{"compound": "zirconium nitride chloride", "space_group": "R3̄m", "system": "2D sheet, N = 3 layers", "method": "PET-OMat-S+D3(BJ) (machine-learned potential)", "cleavage energy Ecl [J m⁻²]": 0.29}
{"compound": "ordered GaSb₀.₂₅As₀.₇₅", "space_group": "P4̄3m", "system": "using the In₄SbAs₃ cell parameters", "method": "DFT (PBE)", "K0 [GPa]": 16}